Computed values

WRu3O8 (C2/m, #12), at 5 GPa by r2SCAN → density of states within about 0.4 eV of the Fermi level 0.522 states/eV per atom
Rh6SnSb (Fm-3m, #225), V_{Rh}^{0} center, 32-atom cell by r2SCAN → density of states within about 0.4 eV of the Fermi level 0.956 states/eV per atom